Crystal & Space group & System & Method & Directionally averaged lattice contribution to the thermal conductivity at room temperature (DFT, r2SCAN) [W m⁻¹ K⁻¹] & Mean relative phonon linewidth at room temperature (r2SCAN) [%] & Relative coherence contribution to the lattice thermal conductivity at room temperature (BTE, r2SCAN) [%] \\
\hline
Lu3O4F & C2/m & temperature: 300 & Boltzmann equation in r2SCAN & 2.11 & 5.2 & 36.07 \\